AgHf3 in Pm-3n by r2SCAN → Hf–Hf nearest-neighbor distance 2.74 Å, shortest Hf–Ag bond length 3.06 Å
TmIrSn in P-62m by r2SCAN → shortest Ir–Sn bond length 2.74 Å, shortest Tm–Ir bond length 2.97 Å
Ag3KRb2P2 in R-3m by r2SCAN+rVV10 → shortest Ag–P bond length 2.45 Å, shortest Rb–P bond length 3.32 Å, shortest Rb–K bond length 3.81 Å
LaBa2SbO6 in C2/m by r2SCAN → shortest Sb–O bond length 2.00 Å, shortest La–O bond length 2.36 Å, shortest Ba–O bond length 2.75 Å
Ca8IrSn2 in C2/m by r2SCAN → shortest Ca–Ir bond length 2.89 Å, shortest Ca–Sn bond length 3.22 Å
Rh2TaAl in P4/mmm by r2SCAN → shortest Rh–Al bond length 2.57 Å, shortest Rh–Ta bond length 2.79 Å
La8CoCu2 in C2/m by r2SCAN → shortest La–Co bond length 2.66 Å, shortest La–Cu bond length 2.92 Å
SrAg2Rb2Br6 in C2/m by r2SCAN+rVV10 → shortest Ag–Br bond length 2.56 Å, shortest Sr–Br bond length 3.01 Å, shortest Rb–Br bond length 3.39 Å
stannic oxide in Pbcn by r2SCAN → shortest Sn–O bond length 2.03 Å
Ir5V2Ti in Pbam by r2SCAN → shortest V–Ir bond length 2.58 Å, shortest Ti–Ir bond length 2.67 Å
BaSiP2O8 in R-3m by r2SCAN → shortest P–O bond length 1.52 Å, shortest Si–O bond length 1.75 Å, shortest Ba–O bond length 2.92 Å
C9H14N2O2 in P2_1 by r2SCAN+rVV10 → shortest H–N bond length 1.03 Å, shortest C–H bond length 1.09 Å, shortest C–O bond length 1.23 Å, shortest C–N bond length 1.33 Å
Ir3Co5 in Cmmm by r2SCAN → shortest Co–Ir bond length 2.54 Å
Sc3La in Imm2 by r2SCAN → Sc–Sc nearest-neighbor distance 3.25 Å, shortest La–Sc bond length 3.33 Å
CaLaPd4Sn2 in P-6m2 by r2SCAN → shortest Pd–Sn bond length 2.73 Å, shortest Ca–Pd bond length 2.97 Å, shortest La–Pd bond length 3.03 Å
Zn3Pd2Zr in P6/mmm by r2SCAN → Zn–Zn nearest-neighbor distance 2.52 Å, shortest Pd–Zn bond length 2.60 Å, shortest Zr–Pd bond length 2.91 Å